DFT results

Hf3Ni2Cu3 (space group P-62m, hexagonal); r²SCAN; energy above the convex hull: 61 meV atom⁻¹; cohesive energy: 5.28 eV atom⁻¹; DOS at EF: 0.57 per eV per atom; bare electronic specific heat coefficient γ: 10.72 mJ/(mol K²); density ρ: 11.41 g/cm³; heat of formation with spin-orbit effects included: -0.281 eV atom⁻¹
Zr3O (space group R-3c, rhombohedral); r²SCAN; energy above the convex hull: 0.0 meV atom⁻¹; cohesive energy: 6.50 eV atom⁻¹; DOS at EF: 0.34 per eV per atom; bare electronic specific heat coefficient γ: 3.24 mJ/(mol K²); density ρ: 6.69 g/cm³
NbNi6Cu5 (space group P2/m, monoclinic); r²SCAN; energy above the convex hull: 81 meV atom⁻¹; cohesive energy: 4.50 eV atom⁻¹; DOS at EF: 0.47 per eV per atom; bare electronic specific heat coefficient γ: 13.3 mJ/(mol K²); density ρ: 9.25 g/cm³
Mn2Co2NiPtGa2 (space group P-4m2, tetragonal); r²SCAN; energy above the convex hull: 0.0 meV atom⁻¹; cohesive energy: 4.43 eV atom⁻¹; DOS at EF: 0.26 per eV per atom; bare electronic specific heat coefficient γ: 4.96 mJ/(mol K²); density ρ: 10.22 g/cm³; heat of formation with spin-orbit effects included: -0.435 eV atom⁻¹
Sr5Bi2 (space group C2/c, monoclinic); r2SCAN+rVV10; energy above the convex hull: 66 meV atom⁻¹; cohesive energy: 2.89 eV atom⁻¹; DOS at EF: 0.39 per eV per atom; bare electronic specific heat coefficient γ: 6.44 mJ/(mol K²); density ρ: 4.77 g/cm³; heat of formation with spin-orbit effects included: -0.754 eV atom⁻¹
NiIr2Cu (space group C2/m); r²SCAN; energy above the convex hull: 63 meV atom⁻¹; cohesive energy: 5.65 eV atom⁻¹; DOS at EF: 1.03 per eV per atom; bare electronic specific heat coefficient γ: 9.72 mJ/(mol K²); density ρ: 16.29 g/cm³; heat of formation with spin-orbit effects included: 0.037 eV atom⁻¹
CuPtSe4 (space group C2/m, monoclinic); r2SCAN+rVV10; energy above the convex hull: 63 meV atom⁻¹; cohesive energy: 3.74 eV atom⁻¹; DOS at EF: 0.42 per eV per atom; bare electronic specific heat coefficient γ: 5.94 mJ/(mol K²); density ρ: 8.24 g/cm³; heat of formation with spin-orbit effects included: -0.228 eV atom⁻¹
LaRhBi2 (space group P4/nmm, tetragonal); r2SCAN+rVV10; energy above the convex hull: 21 meV atom⁻¹; cohesive energy: 4.52 eV atom⁻¹; DOS at EF: 0.57 per eV per atom; bare electronic specific heat coefficient γ: 5.40 mJ/(mol K²); density ρ: 10.34 g/cm³; heat of formation with spin-orbit effects included: -0.709 eV atom⁻¹
Gd2FeCoSi2 (space group P-4m2, tetragonal); r²SCAN; energy above the convex hull: 59 meV atom⁻¹; cohesive energy: 5.05 eV atom⁻¹; DOS at EF: 0.69 per eV per atom; bare electronic specific heat coefficient γ: 9.72 mJ/(mol K²); density ρ: 7.47 g/cm³
CePa3N4 (space group Cmmm, orthorhombic); r²SCAN; energy above the convex hull: 9 meV atom⁻¹; cohesive energy: 7.06 eV atom⁻¹; DOS at EF: 0.64 per eV per atom; bare electronic specific heat coefficient γ: 12.00 mJ/(mol K²); density ρ: 12.07 g/cm³; heat of formation with spin-orbit effects included: -1.798 eV atom⁻¹
Sc3Ni4Zn (space group R-3m); r²SCAN; energy above the convex hull: 82 meV atom⁻¹; cohesive energy: 4.43 eV atom⁻¹; DOS at EF: 0.66 per eV per atom; bare electronic specific heat coefficient γ: 12.48 mJ/(mol K²); density ρ: 6.23 g/cm³
TiTa2 (space group P42/mnm); r²SCAN; energy above the convex hull: 49 meV atom⁻¹; cohesive energy: 6.82 eV atom⁻¹; DOS at EF: 1.06 per eV per atom; bare electronic specific heat coefficient γ: 7.53 mJ/(mol K²); density ρ: 12.8 g/cm³; heat of formation with spin-orbit effects included: 0.037 eV atom⁻¹
Ra3Nb2S7 (space group I4/mmm); r2SCAN+rVV10; energy above the convex hull: 18 meV atom⁻¹; cohesive energy: 5.17 eV atom⁻¹; DOS at EF: 0.23 per eV per atom; bare electronic specific heat coefficient γ: 6.4 mJ/(mol K²); density ρ: 5.91 g/cm³; heat of formation with spin-orbit effects included: -1.828 eV atom⁻¹
NiPt3Sn (space group Pnma, orthorhombic); r²SCAN; energy above the convex hull: 41 meV atom⁻¹; cohesive energy: 5.28 eV atom⁻¹; DOS at EF: 0.60 per eV per atom; bare electronic specific heat coefficient γ: 7.05 mJ/(mol K²); density ρ: 16.46 g/cm³; heat of formation with spin-orbit effects included: -0.258 eV atom⁻¹
Zr2AgGa3 (space group Cm); r²SCAN; energy above the convex hull: 71 meV atom⁻¹; cohesive energy: 4.30 eV atom⁻¹; DOS at EF: 0.34 per eV per atom; bare electronic specific heat coefficient γ: 4.86 mJ/(mol K²); density ρ: 7.73 g/cm³
ZrNb3 (space group Immm); r²SCAN; energy above the convex hull: 72 meV atom⁻¹; cohesive energy: 6.18 eV atom⁻¹; DOS at EF: 1.52 per eV per atom; bare electronic specific heat coefficient γ: 14.32 mJ/(mol K²); density ρ: 8.02 g/cm³; vs experiment: Nb0.75Zr0.25 (alloy, bcc, Im-3m): Sommerfeld coefficient 8.9 mJ/(mol K²)